Computed values

rhombohedral Cd3BeSe4 [R3m, no. 160] by SCAN -> calculated bandgap energy 1.2 eV
La6ZnGe2S14 [P3] by r²SCAN (remark: signs depend on the cell's orientation) -> piezoelectric charge coefficient d11 1.7 pC/N, piezoelectric charge coefficient d14 0.5 pC/N, piezoelectric charge coefficient d15 3.5 pC/N, piezoelectric charge coefficient d22 1.6 pC/N, piezoelectric charge coefficient d31 7.6 pC/N, piezoelectric charge coefficient d33 -17.4 pC/N
non-crystalline Zr0.65Si0.19La0.11Hf0.05Ox by r²SCAN (remark: a learned potential made the glass) -> static dielectric constant 19.154
hexagonal SrHOI [P63mc, no. 186], 3 GPa by r²SCAN -> εs 6
hexagonal La2O3 [P-3m1], C on O's site by HSE06 (remark: the host may rearrange around C_O(+2)) -> spin magnetic moment in the +2 charge state 2 μ_B
tetragonal Sr2HfO4 [I41/acd, no. 142], Va_O, 16d site (0, 0.25, 0.29), growth conditions most favorable to the defect by r²SCAN with HSE06 band edges (remark: further charges may be stable; The perfect crystal gains by a distortion that a defect or a carrier set off in another calculation, so it is probably unstable at 0 K, and these numbers are for the undistorted form) -> defect formation energy E^f for a mid-gap Fermi level -1.28 eV
Sc2PtP [Amm2] by r²SCAN -> bulk modulus K 128 GPa
rhombohedral Bi2TeS2 [R3m, no. 160] by HSE06 + SOC -> Sa (undoped, 300 K) -231 μV/K, Sa (undoped, 600 K) -139 μV/K, Sa (undoped, 900 K) -109 μV/K
ScTiN2 [R-3m] by r²SCAN -> nearest-neighbour Ti–N distance 2.14 Å, nearest-neighbour Sc–N distance 2.22 Å
cubic LaAs [Pm-3m, no. 221] by r²SCAN+rVV10 -> ε″ (interband, 3 eV) 21, ε″ (interband, 5 eV) 14
monoclinic Sr2CuUO6 [C2/m, no. 12] by r²SCAN -> conduction-band density-of-states effective mass 31 mₑ, conduction-band effective DOS at room temperature 4.4e+21 cm^-3, energy separation to the next conduction band of the same spin 0.00 eV, effective mass of a hole (m*h) 2.5 mₑ, density-of-states mass md* for holes 5.6 mₑ, effective DOS Nv (T = 300 K) 3.3e+20 cm^-3
monoclinic LaY3Bi2AsTe [C2/m, no. 12] by HSEsol (remark: doubtful: it includes the strain energy of another functional's geometry) -> excess enthalpy over a mechanical mixture of P2/m La4Bi2AsTe and P2/m Y4Bi2AsTe 27.08 meV/atom
cubic ZrCoIrIn [F-43m, no. 216] by r²SCAN -> ε″ (interband, 3 eV) 18, ε″ (interband, 5 eV) 12
orthorhombic Na2Ba4Tc2O11 [Amm2, no. 38] by r²SCAN -> average Na Bader charge 0.87 e, average Ba Bader charge 1.60 e, average Tc Bader charge 2.46 e, average O Bader charge -1.19 e
orthorhombic HfWRe2N6 [Cmcm, no. 63] by r²SCAN -> shear elastic modulus 171 GPa, Young modulus 420 GPa
rhombohedral In2(CN2)3 [R-3c, no. 167] by r²SCAN -> vibrational frequency with the highest IR intensity 2108 1/cm, integrated intensity of the strongest infrared absorption band 10327 km/mol, IR intensity summed over all modes 15074 km/mol, wavenumber of the highest-lying longitudinal polar phonon 2254 1/cm
BaFe2(PO4)2 [P1], at 600 K by r²SCAN+U -> phonon frequency below which 50% of the heat is carried for a grain size of 100 nm 80 1/cm, phonon frequency below which 90% of the heat is carried for a grain size of 100 nm 523 1/cm
NASICON-type RbZr2(PO4)3 by r²SCAN -> r2SCAN Eg w/o SOC 5.13 eV
Magnéli phase V6O11 by HSE06 -> electronic dielectric constant 6.82, optical refractive index 2.61, linear birefringence 0.303, R (below Eg) 0.199, electronic part of the polarisability (αel) 27.1 Å³ per formula unit
BeSe(110)/HfO2(010) (Pbca) stack, lattice match 3 by r²SCAN+rVV10 with HSE06 band edges -> valence band offset of BeSe with respect to HfO2 3.13 eV, conduction band offset of BeSe with respect to HfO2 0.461 eV
monoclinic ZnSn2F6 [C2/m, no. 12] by r²SCAN+rVV10 -> average electron effective mass 0.80 mₑ
CsPuVI6 [P312] by r²SCAN+U -> E_VBM − E_VBM(opposite spin) 0.82 eV, fully spin-polarised energy range at the bottom of the conduction band 1.75 eV
hexagonal Ta2Nb4CN5 [P-6m2, no. 187] by PBEsol -> electronic DOS in a window of about ±0.4 eV centered on the Fermi energy 0.292 states/eV per atom
ScTiIn2 [P4/mmm] by r²SCAN -> reflectivity (450 nm) 47 %, reflectivity (550 nm) 47 %, reflectivity (633 nm) 46 %, reflectivity (650 nm) 47 %